- Ba3VO5 [No. 140]: HSE06 hybrid DFT (remark: the magnetic order is undecided) largest atomic moment 0.71 μB, magnetisation 0.00 T, lead of parallel spins over the best other order 0.0 meV per magnetic atom
- Mo0.5W0.5S2/MoSe2 vdW heterojunction: r2SCAN+rVV10 binding energy 17.54 meV/Å², spacing 3.499 Å, interface dipole -0.018 eV
- Mg3AuAl3Ge2 [No. 189]: r2SCAN meta-GGA absorption of a small sphere in water (400 to 700 nm) 7.2 μm²/μm³, absorption of a small sphere in water (700 to 1350 nm) 1.9 μm²/μm³
- La8Bi2As3PTe2 [No. 12]: DFT (PBEsol) volume 31 Å³/atom
- Ni3Al(100) slab [No. 59], film 6.1 angstroms in thickness: r2SCAN+rVV10 work function 5.1 eV
- Rb2WBr2Cl4 [No. 139]: r2SCAN+U+rVV10 bulk modulus 18 GPa
- Co3Si [No. 225]: r2SCAN meta-GGA shear modulus 102 GPa, Young's modulus 266 GPa
- a-Al42.86N14.29O42.86, C_O, mean value for the sites sampled: HSE06 hybrid DFT (remark: this method failed its lab check in oxides; a learned potential made the glass) transition level above valence band (-1/-2) 2.96 eV, transition level below conduction band (-1/-2) 1.61 eV, transition level above valence band (+2/0) 2.00 eV, transition level below conduction band (+2/0) 2.57 eV, transition level above valence band (+1/-1) 2.39 eV, transition level below conduction band (+1/-1) 2.18 eV
- a-Si0.82Al0.1Ba0.08O0.431N0.959: r2SCAN meta-GGA (remark: a learned potential made the glass) static dielectric constant 8.469
- Ga2SiSe [No. 122], Se_Ga: HSE06 hybrid DFT transition level above valence band (+1/0) 0.18 eV, transition level below conduction band (+1/0) 1.57 eV, transition level above valence band (0/-1) 0.51 eV, transition level below conduction band (0/-1) 1.25 eV
- Sn2AsP [No. 38]: r2SCAN meta-GGA formation energy 0.0 eV/atom
- C6H4CsNO3 [No. 14], S_O, Wyckoff position 4e at (0.3, 0.07, 0.97), chemical potentials fixed by the host's decomposition products: r2SCAN+rVV10 with HSE06 band edges formation energy with Fermi level in mid gap 0.83 eV
- Na4In3AlTe8 [No. 111]: Meep, on r2SCAN+rVV10 with the gap of HSE06 wire-grid extinction ratio at 248 nm 40.9 dB, wire-grid transmittance at 248 nm 41 %
- Pr2NiGa12 [No. 125]: r2SCAN meta-GGA mean Bader charge (Pr) 1.43 e, mean Bader charge (Ni) -0.57 e, mean Bader charge (Ga) -0.19 e
- Tl3Mn2GeCl9 [No. 164]: r2SCAN+U+rVV10 band centre from the valence band top (filled shells, Ge 4s) -5.76 eV, electrons per atom (filled shells, Ge 4p) 1.5, electrons per atom (filled shells, Cl 3p) 5.5, band centre from the valence band top (filled shells, Cl 3p) -2.89 eV
- Ag2Ga2TeS3 [No. 5]: r2SCAN meta-GGA highest phonon frequency 371 cm-1, highest longitudinal phonon frequency at gamma 371 cm-1, mean phonon frequency 170 cm-1, Debye temperature of the mean phonon frequency 327 K, widest phonon gap 44 cm-1, zero point energy 31.7 meV/atom